Simulation summary

Au4Pd4Sb (space group I4/mmm, #139) was studied in PBEsol, where its net moment per formula unit equals 0.00 μB.
Within r2SCANh, As3Ca2Sr3 (space group P6_3/mcm, #193) (remark: the magnetic order is undecided) is found to have a net magnetic moment per f.u. of 1.00 Bohr magnetons.
O6Pb2SbSc (space group R3, #146) was studied in revTPSS, where its net magnetic moment equals 0.00 μB per formula unit.
IrTa3Sb12O32 (space group P1) was studied in r2SCAN (remark: the magnetic order is undecided), where its total magnetic moment equals 2.00 μB per formula unit.
B4Mo3TiV2 (space group Amm2, #38) was studied in r2SCAN, where its magnetic moment per formula unit equals 0.00 μB.
Ru2MnPt3Ni2 (space group Cmmm) was studied in PBEsol (remark: another spin order may be lower), where its magnetic moment per formula unit equals 2.59 μB.
Within r2SCAN, O10Pu4Y (space group I4/m, #87) is found to have a total magnetic moment of 15.0 μB/formula unit.
ZrNbNi2Ge4 (space group P4mm) was studied in HISS, where its total spin moment equals 1.45 μB per formula unit.
InS3Y (space group Pnma, #62) was studied in r2SCAN, where its magnetic moment equals 0.00 μB per formula unit.
HfSe4V (space group Cmmm, #65) was studied in HSE06 (remark: another spin order may be lower), where its magnetic moment equals 1.25 μB per formula unit.
Within r2SCAN+rVV10, HgSe4Th (space group C2/m, #12) is found to have a net moment per formula unit of 0.00 μB.
Within r2SCAN+U, Cu3Mn2O4S3Sr3 (space group P2, #3) is found to have a total spin moment of 0.00 μB per formula unit.
SiB31P32 (space group P-43m) was studied in r2SCAN+rVV10, where its total magnetization equals 0.00 μB per formula unit.
Within r2SCAN, Gd2N2Pd (space group I4/mmm, #139) is found to have a net magnetic moment of 14.0 μB/formula unit.
Within r2SCAN, Al3BO6 (space group Pmn21) is found to have a net moment of 0.00 μB/formula unit.
Within r2SCAN, CoNi2N (space group Cmmm) is found to have a total magnetic moment of 0.00 μB/formula unit.
Li2NbSe2Br (space group P-6m2) was studied in HSE06+D3, where its total spin moment equals 0.00 μB/formula unit.
Ru4PoTe7 (space group R3) was studied in r2SCAN+rVV10, where its magnetic moment equals 0.00 μB per formula unit.
Ag2LiO4V (space group I-4, #82) was studied in r2SCAN, where its net magnetic moment equals 0.00 μB per formula unit.
B4Fe3Os (space group Pm, #6) was studied in PBE (remark: another spin order may be lower), where its net moment per formula unit equals 4.43 μB.
BiBrO2Pd (space group I4mm, #107) was studied in r2SCAN+rVV10, where its net magnetic moment equals 0.00 μB per formula unit.
Within r2SCAN, Ba2N3V (space group Cmce, #64) is found to have a magnetic moment per formula unit of 0.00 μB.
Within PBEsol, BiO2Y2 (space group I4/mmm, #139) is found to have a magnetic moment of 0.00 μB per formula unit.
InScTe2 (space group R-3m, #166) was studied in r2SCAN+rVV10, where its total magnetic moment equals 0.00 μB per formula unit.